Calculated properties

Q: What does BEEF-vdW give for TaPt2Ni [I4/mmm] (+3% uniaxial strain along [001])?
A: The density of states within about 0.2 eV of the Fermi level is 0.431 states/eV per atom, the mean Fermi velocity is 4.817 10⁵ m/s, the energy relative to the unstrained cell is 9.500 meV/atom and the uniaxial stress, positive in tension is 6.912 GPa.

Task: estimate the HSE06 result for PClF<sub>4</sub> [Cmcm, orthorhombic].
Answer: calculated band gap 7.4 eV